Computed values

With hybrid DFT (HSE06), we obtain for the Cl–vacancy complex (Cl_Se–V_Se) in cubic ZnSe (remark: the host may rearrange around Cl_Se–v_Se(-1)) a net spin moment (charge -1) of 0 μB.